Computed values

Crystal & Symmetry & Method & Remark & Total spin moment per formula unit [μB] \\
\hline
CrAg$_{3}$Te$_{4}$ & Ima2, no. 46 & PBEsol & another spin order may be lower & 2.33 \\
HoFe6Al6 & Immm & r²SCAN & 4f moments left out; the magnetic order is undecided & 12.12 \\
YPt$_{2}$Ni$_{3}$ & P6/mmm, no. 191 & r²SCAN & - & 1.96 \\
TlBa$_{2}$O$_{3}$Br & P6$_{3}$/mmc, no. 194 & r²SCAN & - & 0.00 \\
YAlGeO$_{5}$ & Pbam, no. 55 & r²SCAN & - & 0.00 \\
Sr3MgFe2O9 & P-3m1 & PBEsol+U & - & 0.00 \\
TlReF$_{6}$ & C2/m, no. 12 & r²SCAN & - & 2.0 \\
ZnFeRhO$_{4}$ & Imma, no. 74 & HSE06 & - & 0.00 \\